## WMgLaKO6 [Pc]
r²SCAN results
magnetic moment: 0.00 μB per formula unit

## AlMg15Te8Se8 [Cm]
HSEsol results
magnetic moment: 0.00 μB/formula unit

## K2Mo3Se3 (potassium molybdenum selenide) [P-6m2]
r²SCAN results
magnetic moment per formula unit: 0.00 μB

## SrLa2CoO6 (strontium lanthanum cobalt oxide) [P-1]
r2SCAN+U results
total spin moment per formula unit: 0.00 μB

## FrOsF6 (francium osmium fluoride) [R-3m]
optB86b-vdW+SOC results
remark: other calculations of this phase find no net moment
total magnetic moment: 2.81 μB/formula unit

## PbMoF6 [R-3]
HSE results
magnetic moment: 2.0 μB/formula unit

## spinel LiTi2O4 [Fd-3m]
HSEsol results
magnetic moment: 1.00 μB/formula unit

## GaRuO4 [I41md]
r²SCAN results
magnetic moment per formula unit: 0.00 μB

## La2GaN [Cmcm]
r²SCAN results
magnetic moment per formula unit: 0.00 μB

## Mn2O5P [C2/c]
r2SCAN+U results
magnetic moment: 0.00 μB per formula unit

## SrBeGe [P63/mmc]
r²SCAN results
magnetic moment: 0.00 μB/formula unit

## γ-magnesium orthogermanate
r²SCAN results
total magnetic moment: 0.00 μB/formula unit